Simulation summary

| compound | space group | theory | result |
|---|---|---|---|
| CsUNbO6 | P21/c | r²SCAN | principal EFG component Vzz at the Nb site 5.69 ×10²¹ V/m²; electric field gradient asymmetry η at the niobium nucleus 0.41; unsigned quadrupole coupling constant (QCC) of Nb 44.0 MHz; highest zero-field quadrupole resonance frequency of the Nb nuclei 7.23 MHz |
| monoclinic Ti4Nb2Zn3C3 | C2/c, monoclinic | r²SCAN | principal EFG component Vzz at the Nb site 10.1 ×10²¹ V/m²; electric field gradient asymmetry η at the niobium nucleus 0.03; unsigned quadrupole coupling constant (QCC) of Nb 78.1 MHz; highest zero-field quadrupole resonance frequency of the Nb nuclei 13.0 MHz |
| SnS | Cmc21 | r2SCAN+rVV10 | principal EFG component Vzz at the Sn site -14.9 ×10²¹ V/m²; electric field gradient asymmetry η at the tin nucleus 0.06; principal EFG component Vzz at the S site -4.20 ×10²¹ V/m²; electric field gradient asymmetry η at the sulfur nucleus 0.14; unsigned quadrupole coupling constant (QCC) of S 7.05 MHz; highest zero-field quadrupole resonance frequency of the S nuclei 3.54 MHz |
| triclinic C2H24Co2N22O8 | P-1, triclinic | r2SCAN+rVV10 | principal EFG component Vzz at the Co site -1.56 ×10²¹ V/m²; electric field gradient asymmetry η at the cobalt nucleus 0.39; unsigned quadrupole coupling constant (QCC) of Co 15.8 MHz; highest zero-field quadrupole resonance frequency of the Co nuclei 3.34 MHz; principal EFG component Vzz at the C site -0.60 ×10²¹ V/m²; electric field gradient asymmetry η at the carbon nucleus 0.96 |
| tetragonal TiTaN2 | P4/mmm, tetragonal | r²SCAN | principal EFG component Vzz at the Ta site -4.59 ×10²¹ V/m²; electric field gradient asymmetry η at the tantalum nucleus 0.00; unsigned quadrupole coupling constant (QCC) of Ta 351 MHz; highest zero-field quadrupole resonance frequency of the Ta nuclei 75.3 MHz |
| α-Nb2C | Pnma, orthorhombic | r²SCAN | principal EFG component Vzz at the C site -0.38 ×10²¹ V/m²; electric field gradient asymmetry η at the carbon nucleus 0.81 |
| trigonal Ca3Al3SbSi2O14 | P321, trigonal | r²SCAN | principal EFG component Vzz at the Ca site -1.61 ×10²¹ V/m²; electric field gradient asymmetry η at the calcium nucleus 0.50; unsigned quadrupole coupling constant (QCC) of Ca 1.59 MHz; highest zero-field quadrupole resonance frequency of the Ca nuclei 0.331 MHz; principal EFG component Vzz at the Al site -2.10 ×10²¹ V/m²; electric field gradient asymmetry η at the aluminum nucleus 0.15 |
| tetragonal MgTi2CoIr2Al2 | P-4m2, tetragonal | r²SCAN | principal EFG component Vzz at the Mg site 0.22 ×10²¹ V/m²; electric field gradient asymmetry η at the magnesium nucleus 0.00; unsigned quadrupole coupling constant (QCC) of Mg 1.04 MHz; highest zero-field quadrupole resonance frequency of the Mg nuclei 0.312 MHz; principal EFG component Vzz at the Ti site -1.26 ×10²¹ V/m²; electric field gradient asymmetry η at the titanium nucleus 0.76 |
| monoclinic Ta4RhPt3 | C2/m, monoclinic | r²SCAN | principal EFG component Vzz at the Rh site -5.60 ×10²¹ V/m²; electric field gradient asymmetry η at the rhodium nucleus 0.00 |
| HfRuZn11 | C2/m | r²SCAN | principal EFG component Vzz at the Hf site -17.5 ×10²¹ V/m²; electric field gradient asymmetry η at the hafnium nucleus 0.25; unsigned quadrupole coupling constant (QCC) of Hf 1423 MHz; highest zero-field quadrupole resonance frequency of the Hf nuclei 303 MHz; principal EFG component Vzz at the Ru site 2.95 ×10²¹ V/m²; electric field gradient asymmetry η at the ruthenium nucleus 0.32 |
| MnPt5Zn4 | P4/mmm | r²SCAN | principal EFG component Vzz at the Mn site -2.32 ×10²¹ V/m²; electric field gradient asymmetry η at the manganese nucleus 0.00; unsigned quadrupole coupling constant (QCC) of Mn 18.5 MHz; highest zero-field quadrupole resonance frequency of the Mn nuclei 5.56 MHz |
| tetragonal YTiP | P4/nmm, tetragonal | r²SCAN | principal EFG component Vzz at the Y site -2.82 ×10²¹ V/m²; electric field gradient asymmetry η at the yttrium nucleus 0.00; principal EFG component Vzz at the Ti site 1.34 ×10²¹ V/m²; electric field gradient asymmetry η at the titanium nucleus 0.00; unsigned quadrupole coupling constant (QCC) of Ti 8.03 MHz; highest zero-field quadrupole resonance frequency of the Ti nuclei 1.72 MHz |